Computed values

When Ni2ZrSi [Cmcm] is calculated with r²SCAN, the Ni-site Vzz is -1.85 ×10²¹ V/m², the ηQ(Ni) is 0.40, the magnitude of the Ni quadrupole coupling constant is 7.26 MHz, the highest Ni NQR frequency is 3.72 MHz, the Zr-site Vzz is 4.51 ×10²¹ V/m² and the ηQ(Zr) is 0.15.
When monoclinic InAg₂Ca₂ [C2/c] is calculated with r²SCAN, the In-site Vzz is -2.50 ×10²¹ V/m², the ηQ(In) is 0.80, the magnitude of the In quadrupole coupling constant is 46.6 MHz and the highest In NQR frequency is 7.35 MHz.
We ran r²SCAN on monoclinic GaAuY₂ [P2₁/m] and found that its Ga-site Vzz is -3.06 ×10²¹ V/m², its ηQ(Ga) is 0.98, its magnitude of the Ga quadrupole coupling constant is 12.6 MHz and its highest Ga NQR frequency is 7.26 MHz.
We ran r²SCAN on tetragonal Zn₂Tl₂RbF₇ [I4/mmm] and found that its Rb-site Vzz is 0.108 ×10²¹ V/m², its ηQ(Rb) is 0.00, its magnitude of the Rb quadrupole coupling constant is 0.347 MHz, its highest Rb NQR frequency is 0.174 MHz, its Tl-site Vzz is 0.96 ×10²¹ V/m² and its ηQ(Tl) is 0.00.